Compound; Symmetry; Case; Functional; Remark; Result
Yb3Si5 (10-11) [P-62m]/SrO2 (001) [I4/mmm] contact; -; -; r²SCAN+rVV10 with HSE06 band edges; this method failed a lab check: a barrier's change between two metals on one substrate; "electron injection barrier 1.83 eV; hole injection barrier 2.87 eV"
Rh-Ag-Sn compound RhAg24Sn7; Imm2, #44; dilute Rh dopant; r²SCAN; with the Rh on Ag; "dopant heat of solution ΔH_sol -0.26 eV; dissolution energy per dopant atom at saturation 0.95 eV; dopant relaxation volume -5.6 Å^3; solute-vacancy binding energy 0.16 eV"
cubic perovskite cesium calcium chloride; -; -; PBEsol; -; calculated energy band gap 5.4 eV
lithium strontium orthosilicate (Li2SrSiO4); P3121, #152; -; r²SCAN; -; "mass density 3.56 g/cm³; formation energy with respect to competing phases -20 meV per atom; crystal binding energy relative to isolated atoms 5.52 eV per atom"
C3H2AgN3O3; P21/c, #14; -; r²SCAN+rVV10; -; "per-atom electron population of the occupied Ag(4d) states 9.9; occupied Ag 4d band center relative to the valence band maximum -1.38 eV; per-atom electron population of the occupied C(2p) states 2.1; occupied C 2p band center relative to the valence band maximum -5.45 eV; per-atom electron population of the occupied O(2p) states 4.5; occupied O 2p band center relative to the valence band maximum -3.70 eV"
ScNi3Cu2; R3m; slab: large; r²SCAN; −0.48 eV on another face; r²SCAN adsorption energy difference ΔE_H* − ΔE_N* 0.13 eV
Rb3KCl4F4; Amm2, #38; -; WC; doubtful: it includes the strain energy of another functional's geometry; ΔHf -1.9 eV per atom
Hf2ZrN2 (hafnium zirconium nitride); R-3m, #166; -; r²SCAN; -; "lightness in the CIE L*a*b* color space 78; redness (a*) 2; yellowness (b*) 6; colour coordinate C* (CIELAB) 6"
Zn2SiGeSe6; R3, #146; [0001] axis strained uniaxially by +0.75%; HSE06+D3(BJ); -; mean atomic volume 21 Å³ per atom
lutetium calcium oxyborate (Ca4LuO(BO3)3); Cm, #8; -; r²SCAN; -; "1D u_rms(Ca) at 298 K 0.093 Å; 1D u_rms(Lu) at 298 K 0.075 Å; 1D u_rms(B) at 298 K 0.081 Å; 1D u_rms(O) at 298 K 0.104 Å"
Ti4Ag9C3 (titanium silver carbide); R-3m, #166; -; r²SCAN; -; "mass density 8.30 g/cm³; formation energy with respect to competing phases 34 meV per atom; crystal binding energy relative to isolated atoms 4.59 eV per atom; N(EF) 0.31 per eV per atom"
CsLuS2; P63/mmc; at 600 K; r²SCAN+rVV10; -; "κ_lat (a axis) 2.3 W m-1 K-1; lattice thermal conductivity κl in the b direction 2.3 W m-1 K-1; κ_lat (c axis) 1.4 W m-1 K-1"
C9H10O4; P1, #1; -; r²SCAN+rVV10; -; "bulk-to-shear modulus ratio 2.57; vl 4.30 km/s; S-wave velocity VS 2.18 km/s; mean sound speed 2.44 km/s; T_Debye 355 K; minimum phonon thermal conductivity 1.2 W m-1 K-1"
P63/mmc Mg(0001) on Fm-3m CaS(100); -; -; r²SCAN+rVV10; this method failed a lab check: work of separation; W_sep 0.445 J m⁻²
Ta-Mo compound TaMo2; I4/mmm, #139; -; r²SCAN; -; "Fermi-level DOS projected onto Ta 5d orbitals (per eV per Ta atom) 0.29; Fermi-level DOS projected onto Mo 4d orbitals (per eV per Mo atom) 0.28"
RhS2O6F2; P-1, #2; -; HSE06; -; size of the largest magnetic moment inside any rhodium atomic sphere 0.71 Bohr magnetons
Im-3m Cr(100) on I4/mmm Hf3Te2(001); -; -; r²SCAN+rVV10; -; "W_sep 1.19 J m⁻²; shortest distance across the interface 2.68 Å; contact potential Vc -0.25 eV"
NpTiCl6 (neptunium titanium chloride); C2/m, #12; -; r²SCAN+U+rVV10; -; saturation magnetic polarisation Js 0.27 T
MnPtTeO6; P-31c; -; r²SCAN+U and HSE06; -; ε(0) 10
GaAl2P2As; P3m1; +1.5% biaxial strain in the (0001) plane; GFN1-xTB (tight binding); -; mean atomic volume 22 Å³ per atom
NaCaYF6; P3; -; r²SCAN; -; ΔHf -4.1 eV per atom
PrSF; P4/nmm, #129; n-type carriers; HSE06; -; "thermoelectric power (TEP) at room temperature with doping of 1e+18 per cubic centimetre -383 μV/K; thermoelectric power (TEP) at room temperature with doping of 1e+19 per cubic centimetre -194 μV/K; thermoelectric power (TEP) at room temperature with doping of 1e+20 per cubic centimetre -59 μV/K"
CuTa2S4; Pmn21; -; r²SCAN; -; incompressibility 96 GPa
V2Mo2S3Te5; P3m1, #156; neutral antisite vanadium on the tellurium sublattice (site 5 of 5), pure-element reservoirs, 36-atom supercell; PET-OMat-S (machine-learned potential); doubtful: it includes the strain energy of another functional's geometry; formation energy E_f 1.8 eV